DFT results

## ordered In₀.₅Al₀.₂₅Ga₀.₂₅P₀.₇₅As₀.₂₅ (No. 6)
MACE-MPA-0+D3(BJ) (machine-learned potential) results
cell volume (16 atoms): 377.1 Å³
volume per atom: 23.57 Å³

## Rb₂HgO₂ (No. 139)
r2SCAN+rVV10 results
unit cell volume (10 atoms): 236.4 Å³

## Cu₂Sn (No. 129)
r2SCAN+SOC results
unit cell volume (Z = 2): 94.03 Å³

## Fe(NO₃)₃·5H₂O (No. 2)
r2SCAN+U+rVV10 results
unit-cell volume: 501.2 Å³
number of atoms in the cell: 56
volume per atom: 8.950 Å³

## Sr2CuSi3 (Fmmm)
r²SCAN results
volume of the unit cell (Z = 8): 1085 Å³

## chalcopyrite ZnSnAs2 (I-42d)
HSE06 results
volume of the unit cell: 408.3 Å³
number of atoms in the cell: 16

## SiSn (P63mc)
PBE results
volume of the conventional unit cell (4 atoms): 111.5 Å³
volume per atom: 27.88 Å³

## ε-Cu₃Sn (No. 63)
SCAN results
unit cell volume: 1111 Å³
number of atoms in the cell: 80

## BaSr₂GaO (No. 123)
r²SCAN results
unit cell volume: 142.6 Å³
number of formula units Z: 1

## diamond-cubic Ge (Fd-3m)
PBE results
cell volume V (8 atoms): 191.3 Å³

## AuSnSb (No. 198)
OFR2 results
cell volume V (Z = 4): 292.5 Å³

## Sr₂PbSe₃ (No. 164)
r²SCAN results
volume of the unit cell: 183.5 Å³
number of atoms in the cell: 6

## Ag2Nb3O9 (P1)
r²SCAN results
unit cell volume: 706.7 Å³
number of atoms in the cell: 56

## In₂Ge₅ (No. 166)
PET-OMat-S (machine-learned potential) results
volume of the conventional unit cell (hexagonal axes): 471.1 Å³
number of atoms in the cell: 21

## Fe₁₀O₁₁ (No. 2)
r2SCAN+U results
unit cell volume: 438.5 Å³
number of formula units Z: 2
volume per atom: 10.44 Å³

## ordered Cs₃TeSe₀.₅S₀.₅ (No. 143)
PET-MAD-S 1.6 (machine-learned potential) results
volume of the conventional unit cell: 471.6 Å³
number of atoms in the cell: 10